Compound, Space group, Functional, Remark, Transition-state energy for splitting CO2 in r2SCAN [eV]
(100) Pd₄Cu₃Si surface, "I4/mmm, #139", r²SCAN, "on (100), nearest to Pd and Si, at a higher saddle than the lowest, with the bond at 1.22 Å", 0.68